Computed values

r2SCAN run on FeOs₃ [P6₃/mmc, no. 194] finished: cell volume V (8 atoms) = 106.6 Å³, volume per atom = 13.32 Å³
PET-OMat-S (machine-learned potential) run on GeSeSnTe [R3m, no. 160] finished: volume of the conventional unit cell (hexagonal axes) = 341.8 Å³, number of formula units Z = 3
r²SCAN+rVV10 run on Cl₈Cu₂RbZr [P1̄, no. 2] finished: conventional cell volume = 317.0 Å³, number of formula units Z = 1
r2SCAN run on Co₃O₈Zn₂ [P4₃32, no. 212] finished: unit cell volume = 524.7 Å³, number of atoms in the cell = 52
HSE06 run on CuSi₃Sr [I4mm, no. 107] finished: unit cell volume = 180.6 Å³, number of formula units Z = 2
r2SCAN run on Cr₃PbSe₆Tl [C2, no. 5] finished: unit-cell volume = 531.3 Å³, number of atoms in the cell = 22
PBEsol run on LaO₄Ta [C2/m, no. 12] finished: unit cell volume (Z = 4) = 396.1 Å³
r2SCAN run on monoclinic NbO₄Y finished: unit cell volume = 295.4 Å³, number of atoms in the cell = 24
PBEsol run on Ga₄NSb₃ [Pm3̄m, no. 221] finished: unit-cell volume (8 atoms) = 164.5 Å³
CHGNet 0.3.0 (machine-learned potential) run on RuFe [Pm-3m] finished: unit cell volume = 25.63 Å³, number of formula units Z = 1, volume per atom = 12.81 Å³
PET-OMat-S (machine-learned potential) run on Cd₄S₂SeSn₄Te₅ [P2/m, no. 10] finished: unit cell volume (16 atoms) = 447.0 Å³
r²SCAN+D3(BJ) run on Ag₅Au₂ [I4/mmm, no. 139] finished: cell volume (Z = 2) = 237.3 Å³, volume per atom = 16.95 Å³
PBEsol run on CoLaSr [Cmcm, no. 63] finished: unit cell volume (Z = 4) = 367.4 Å³
PBE+D3 run on zircon-type HoO₄V finished: unit cell volume = 316.8 Å³, number of atoms in the cell = 24
r²SCAN+U run on Be₂CrF₈Rb [R3̄, no. 148] finished: cell volume (hexagonal axes) = 483.8 Å³, number of atoms in the cell = 36, volume per atom = 13.44 Å³
PBEsol run on Au₂CuPd₃Sn₂ [Pmm2, no. 25] finished: volume of the conventional unit cell (Z = 1) = 130.0 Å³
PBEsol+D3 run on Cd₄SSe₃ [P4̄3m, no. 215] finished: cell volume V = 213.6 Å³, number of formula units Z = 1, volume per atom = 26.70 Å³
PET-OMAD-S+D3(BJ) (machine-learned potential) run on BiSbTe₃ [R3̄m, no. 166] finished: volume of the conventional unit cell (hexagonal axes, Z = 6) = 917.0 Å³, volume per atom = 30.57 Å³
r2SCAN run on B2 AuZn finished: unit cell volume (Z = 1) = 31.22 Å³, volume per atom = 15.61 Å³
r2SCAN run on ThOsSi3 [I4mm] finished: volume of the conventional unit cell = 179.2 Å³, number of formula units Z = 2
mBEEF run on Pb2CdSSe2 [Imm2] finished: cell volume V (12 atoms) = 318.5 Å³
r2SCAN run on BeCd₃S₂Te₂ [R3m, no. 160] finished: unit cell volume (hexagonal axes) = 647.1 Å³, number of formula units Z = 3
HSE06 run on La₅P₃Te [R3m, no. 160] finished: unit cell volume (hexagonal axes) = 845.9 Å³, number of formula units Z = 3, volume per atom = 31.33 Å³
PBEsol run on Se₃SrZr [Pnma, no. 62] finished: cell volume = 497.8 Å³, number of formula units Z = 4, volume per atom = 24.89 Å³
PBEsol run on AsGa₃PSb [P3m1, no. 156] finished: cell volume V (Z = 1) = 142.1 Å³
PBE+D3(BJ) run on cubic F₂Hg finished: cell volume V (Z = 4) = 177.0 Å³, volume per atom = 14.75 Å³
HSE06 run on Cu₂GaTi [F4̄3m, no. 216] finished: volume of the unit cell (Z = 4) = 218.1 Å³, volume per atom = 13.63 Å³
HSE06 run on CaCdMg₂Te₄ [I4/mmm, no. 139] finished: unit cell volume = 454.2 Å³, number of formula units Z = 2
r2SCAN run on Al₃Cu₂Pt [P3̄m1, no. 164] finished: unit cell volume = 80.48 Å³, number of atoms in the cell = 6
r2SCAN run on CdF₇HfRb [Cmcm, no. 63] finished: unit cell volume (40 atoms) = 640.4 Å³
PBEsol run on HfRuTiSi2 [I-4m2] finished: unit-cell volume (Z = 2) = 155.0 Å³
r2SCAN run on MnSiY [P4/nmm, no. 129] finished: unit cell volume (6 atoms) = 115.9 Å³